[DFT-r2SCAN] SrYPd2Al4 (space group No. 38): g(EF) = 0.49 per eV per atom
[DFT-r2SCAN] La4CuGe8 (space group No. 25): g(EF) = 0.38 per eV per atom